With r²SCAN+SOC, we obtain for Hf2ZnGa3 in R-3m, No. 166 a unit-cell volume (hexagonal axes, Z = 3) of 294.7 Å³ and a volume per atom of 16.37 Å³. With OFR2, we obtain for Sr2CN2ClBr in Cm, No. 8 a unit-cell volume of 301.8 Å³ and a number of formula units Z of 2. With GGA-PBEsol, we obtain for CsSnF3 in R3c a unit-cell volume (hexagonal axes) of 655.7 Å³ and a number of formula units Z of 6. With MS2, we obtain for silver (Ag) in R-3m, No. 166 a unit-cell volume (hexagonal axes, 9 atoms) of 151.7 Å³.